1. KPaN2 (space group R-3m): r²SCAN mean Bader charge on potassium atoms 0.77 e, mean Bader charge on protactinium atoms 2.51 e, mean Bader charge on nitrogen atoms -1.64 e
2. Zr4SiTe5 (space group C2/m): r2SCAN+rVV10 mean Bader charge on zirconium atoms 1.64 e, mean Bader charge on silicon atoms -1.86 e, mean Bader charge on tellurium atoms -0.94 e
3. Na2MgF4 (space group Pbam): r²SCAN mean Bader charge on sodium atoms 0.90 e, mean Bader charge on magnesium atoms 1.79 e, mean Bader charge on fluorine atoms -0.90 e
4. Mn3Cr9S16 (space group R3m): r²SCAN mean Bader charge on manganese atoms 1.25 e, mean Bader charge on chromium atoms 1.40 e, mean Bader charge on sulfur atoms -1.02 e
5. Ca3Si2P4 (space group P2_1/c): r²SCAN mean Bader charge on calcium atoms 1.46 e, mean Bader charge on silicon atoms 1.49 e, mean Bader charge on phosphorus atoms -1.84 e
6. LaPdGe2 (space group Immm): r²SCAN mean Bader charge on lanthanum atoms 1.53 e, mean Bader charge on palladium atoms -0.79 e, mean Bader charge on germanium atoms -0.37 e
7. KHS4 (space group P-1): r2SCAN+rVV10 mean Bader charge on potassium atoms 0.83 e, mean Bader charge on hydrogen atoms 0.12 e, mean Bader charge on sulfur atoms -0.24 e
8. Rb2ErInBr6 (space group P2_1/c): r2SCAN+rVV10 mean Bader charge on rubidium atoms 0.86 e, mean Bader charge on erbium atoms 2.03 e, mean Bader charge on indium atoms 0.74 e, mean Bader charge on bromine atoms -0.75 e
9. Sr2Zn2Sn3 (space group Cmcm): r²SCAN mean Bader charge on strontium atoms 1.34 e, mean Bader charge on zinc atoms -0.09 e, mean Bader charge on tin atoms -0.83 e
10. La11Mg9Ag4 (space group Cmmm): r²SCAN mean Bader charge on lanthanum atoms 0.84 e, mean Bader charge on magnesium atoms -0.20 e, mean Bader charge on silver atoms -1.87 e
11. AsSe (space group Pmma): r2SCAN+rVV10 mean Bader charge on arsenic atoms 0.37 e, mean Bader charge on selenium atoms -0.37 e
12. BSeF (space group P3m1): r2SCAN+rVV10 mean Bader charge on boron atoms 1.42 e, mean Bader charge on selenium atoms -0.55 e, mean Bader charge on fluorine atoms -0.87 e
13. C6H7CdI2NO (space group P-1): r2SCAN+rVV10 mean Bader charge on nitrogen atoms -0.77 e, mean Bader charge on hydrogen atoms 0.09 e, mean Bader charge on cadmium atoms 1.01 e, mean Bader charge on carbon atoms 0.15 e, mean Bader charge on oxygen atoms -0.72 e, mean Bader charge on iodine atoms -0.51 e
14. RbPdNp2S4 (space group Cmcm): r²SCAN mean Bader charge on rubidium atoms 0.81 e, mean Bader charge on palladium atoms -0.01 e, mean Bader charge on neptunium atoms 1.89 e, mean Bader charge on sulfur atoms -1.14 e
15. C15H16N2O5S (space group P-1): r2SCAN+rVV10 mean Bader charge on carbon atoms 0.46 e, mean Bader charge on hydrogen atoms 0.08 e, mean Bader charge on oxygen atoms -1.19 e, mean Bader charge on nitrogen atoms -1.29 e, mean Bader charge on sulfur atoms 0.36 e
16. MnGa2MoO8 (space group Cmmm): r2SCAN+U mean Bader charge on manganese atoms 2.05 e, mean Bader charge on gallium atoms 2.05 e, mean Bader charge on molybdenum atoms 2.97 e, mean Bader charge on oxygen atoms -1.14 e